DFT results

orthorhombic Ca₂LaZn₄ in Immm; r2SCAN meta-GGA; elastic tensor component C11: 42.7 GPa; elastic tensor component C12: 34.9 GPa; elastic tensor component C13: 30.6 GPa; elastic tensor component C22: 82.6 GPa; elastic tensor component C23: 30.9 GPa; elastic tensor component C33: 62.8 GPa
CrSbS4 in C2/m; r2SCAN+rVV10; elastic tensor component C11: 32.5 GPa; elastic tensor component C12: 10.3 GPa; elastic tensor component C13: 16.0 GPa; elastic tensor component C22: 148 GPa; elastic tensor component C23: 33.3 GPa; elastic tensor component C33: 153 GPa
trigonal Ca₂O₁₂Sc₆Sr in P3̄; r2SCAN meta-GGA; elastic tensor component C11: 261 GPa; elastic tensor component C12: 104 GPa; elastic tensor component C13: 90.7 GPa; elastic tensor component C33: 342 GPa; elastic tensor component C44: 81.5 GPa; elastic tensor component C14: -0.7 GPa
Sc4Zr3O12 in P1; r2SCAN meta-GGA; elastic tensor component C44: 93.4 GPa; elastic tensor component C55: 105 GPa; elastic tensor component C66: 97.5 GPa; elastic tensor component C14: -17.3 GPa; elastic tensor component C15: 7.4 GPa; elastic tensor component C16: -6.3 GPa
Ba2RhIrN2 in Pmmm; r2SCAN meta-GGA; elastic tensor component C11: 333 GPa; elastic tensor component C12: 40.8 GPa; elastic tensor component C13: 50.7 GPa; elastic tensor component C22: 258 GPa; elastic tensor component C23: 52.5 GPa; elastic tensor component C33: 132 GPa
triclinic C₁₀H₂₀CaN₂O₈S₂ in P1̄; r2SCAN+rVV10; elastic tensor component C11: 25.2 GPa; elastic tensor component C12: 14.4 GPa; elastic tensor component C13: 21.9 GPa; elastic tensor component C22: 35.6 GPa; elastic tensor component C23: 25.5 GPa; elastic tensor component C33: 64.5 GPa
SrPtGe in P213; r2SCAN meta-GGA; elastic tensor component C11: 97.1 GPa; elastic tensor component C12: 69.0 GPa; elastic tensor component C44: 30.3 GPa
orthorhombic Cs₂Li₁₄O₁₄Pb₃ in Immm; r2SCAN meta-GGA; elastic tensor component C11: 173 GPa; elastic tensor component C12: 53.9 GPa; elastic tensor component C13: 58.4 GPa; elastic tensor component C22: 126 GPa; elastic tensor component C23: 37.2 GPa; elastic tensor component C33: 143 GPa